First-principles data

Formula; Space group; Theory; Wavelength (dip in reflectance) [nm]; Reflectance (dip in reflectance) [%]
LaAcNi2Sb2; P-3m1; r²SCAN; 470; 32
Ba2Zn4In3Ge; P-4m2; r²SCAN; 490; 52
Ba2Au4GeSb3; P-4m2; r2SCAN+rVV10; 720; 44
Sr3Al2Sn3; Cmcm; r²SCAN; 720; 44
Cs2TlAg2Br7; I4/mmm; r2SCAN+rVV10; 540; 2
TiGaGe; Cmcm; r²SCAN; 440; 51
Ba2MgAg2; P4/mbm; r²SCAN; 400; 45
LaRhPdSb2; P4/nmm; r²SCAN; 620; 39
Sc3PSe2; Immm; r²SCAN; 600; 18
copper indium ditelluride; R3m; r2SCAN+rVV10; 620; 31
In2Bi; I4/mmm; r2SCAN+rVV10; 460; 73
Hf2PdAl; P4/nmm; r²SCAN; 390; 40
SrPdPtSi2; I-4m2; r²SCAN; 440; 28
La2Rh3PdGa4; P-4m2; r²SCAN; 630; 50
Li3Cu4F12; Im-3; r²SCAN; 680; 0.0
PdPtTe3; R-3; r2SCAN+rVV10; 600; 53
Hf2AuC; P63/mmc; r²SCAN; 520; 35
Sc3PdS; Cmcm; r²SCAN; 460; 30
CaScAu2Si2; P-6m2; r²SCAN; 670; 38
SmCo2B2; I4/mmm; r²SCAN; 400; 34
V4Al41; F-43m; r²SCAN; 540; 69
pentatungsten trisilicide; I4/mcm; r²SCAN; 510; 48
Ca2MgPd3Ge4; P-4m2; r²SCAN; 420; 26
Pt5GaSn; P4/mmm; r²SCAN; 580; 60
ScPd6Au; P4/mmm; r²SCAN; 650; 49
Ra4Au; Pm-3m; r²SCAN; 410; 59
Sc4Pd2Zn; R-3m; r²SCAN; 460; 33
MgAg2Ga8; C2/m; r²SCAN; 530; 70
MgSi; P-1; r²SCAN; 740; 48
BaAgAu2Si; P4/mmm; r²SCAN; 410; 38
Ti3NbGa2N2; P3m1; r²SCAN; 720; 50